N12 gives LiBa2CuP2 (P-6m2) a conventional cell volume of 139.4 Å³, a number of formula units Z of 1 and a volume per atom of 23.23 Å³.

LDA gives D023 ZrAl3 a conventional cell volume of 266.4 Å³ and a number of atoms in the cell of 16.

r²SCAN predicts that SrIrRh (Imma) has a conventional cell volume of 227.7 Å³ and a number of formula units Z of 4.

BLYP gives Pb5STe4 (Immm) a conventional cell volume of 733.3 Å³, a number of atoms in the cell of 20 and a volume per atom of 36.67 Å³.

r²SCAN predicts that Ra2HIO6 (Cm) has a conventional cell volume of 316.8 Å³, a number of atoms in the cell of 20 and a volume per atom of 15.84 Å³.

r²SCAN predicts that Cu3MgCr8Se16 (R3m) has a conventional cell volume (hexagonal axes, 84 atoms) of 1719 Å³.

r²SCAN predicts that LiLa2Ni4Si3 (P-4m2) has a conventional cell volume (Z = 1) of 161.5 Å³.

r²SCAN gives Cd3Mg2S4Te (R3m) a conventional cell volume (hexagonal axes, 30 atoms) of 786.7 Å³.

SevenNet-l3i5 (machine-learned potential) predicts that TiZr3O8 (Pmm2) has a conventional cell volume of 137.6 Å³ and a number of formula units Z of 1.

MS-B86bl predicts that BaY (P63/mmc) has a conventional cell volume of 173.8 Å³ and a number of formula units Z of 2.

PET-MAD-S 1.6 (machine-learned potential) gives NbW2Mo3 (C2/m) a conventional cell volume of 193.8 Å³, a number of formula units Z of 2 and a volume per atom of 16.15 Å³.

r²SCAN predicts that Cr3C2 (Cmcm) has a conventional cell volume (Z = 4) of 177.4 Å³.

r²SCAN gives UIr2 (Fd-3m) (remark: doubtful) a conventional cell volume of 426.8 Å³, a number of atoms in the cell of 24 and a volume per atom of 17.78 Å³.

PBEsol predicts that RuNi8 (I4/mmm) has a conventional cell volume (18 atoms) of 194.0 Å³.

r²SCAN gives VTiNbN3 (I4mm) a conventional cell volume (12 atoms) of 116.8 Å³.

PET-OMAD-S (machine-learned potential) predicts that Sc2InN3 (Pmmm) has a conventional cell volume (12 atoms) of 139.6 Å³.

r²SCAN gives K5AgO2Po (P4/mmm) a conventional cell volume (9 atoms) of 274.6 Å³ and a volume per atom of 30.52 Å³.

r²SCAN predicts that AlTiTaN4 (P2/m) has a conventional cell volume (7 atoms) of 75.11 Å³ and a volume per atom of 10.73 Å³.

r²SCAN gives SnSb2Te4 (R-3m) a conventional cell volume (hexagonal axes) of 706.6 Å³ and a number of formula units Z of 3.

r²SCAN+rVV10 predicts that Mo2Si3C5 (Imm2) has a conventional cell volume of 228.4 Å³ and a number of formula units Z of 2.

MACE-MPA-0 (a learned potential that was trained on PBE), at its own relaxed structure and not DFT's predicts that Os2Si3 (Pbcn) has a conventional cell volume of 562.4 Å³ and a number of formula units Z of 8.

BEEF-vdW gives BaCdCu2Hg (F222) a conventional cell volume (20 atoms) of 501.3 Å³ and a volume per atom of 25.07 Å³.

rVV10 predicts that C3H5N9 (P-1) has a conventional cell volume (34 atoms) of 329.5 Å³.

PBEsol predicts that Fe5Si (P-3m1) has a conventional cell volume of 64.25 Å³, a number of atoms in the cell of 6 and a volume per atom of 10.71 Å³.